Calculated properties

## Cu2CmBS4 [P3_121]
hybrid DFT (HSE06) results
calculated least direct gap: 2.19 eV

## dimagnesium silicate [Fd-3m]
hybrid DFT (HSE06) results
calculated least direct gap: 7.00 eV
experiment: Mg2SiO4 (forsterite, Pnma): band gap = 8.8 eV (298 K, approximate value)

## NaZn2InTe4 [I-42m]
hybrid DFT (HSE06) results
calculated least direct gap: 1.84 eV

## Sr3(SeO3)2Cl2 [C2]
hybrid DFT (HSE06) results
calculated least direct gap: 5.69 eV
calculated band gap with spin-orbit coupling: 5.68 eV

## CdZn2S3 [Cc]
hybrid DFT (HSE06) results
calculated least direct gap: 2.78 eV
calculated band gap with spin-orbit coupling: 2.75 eV
density: 4.34 g/cm³
energy above competing phases: 10 meV/atom

## Rb5TaTl2As4 [Pnma]
hybrid DFT (HSE06) results
calculated least direct gap: 2.12 eV
calculated band gap with spin-orbit coupling: 2.02 eV
calculated least direct gap with spin-orbit coupling: 2.04 eV

## CsRbAl2F8 [R-3]
hybrid DFT (HSE06) results
calculated least direct gap: 9.12 eV
calculated band gap with spin-orbit coupling: 8.96 eV

## Ca5AgO6 [C2/m]
DFT (r2SCAN) results
calculated least direct gap: 0.66 eV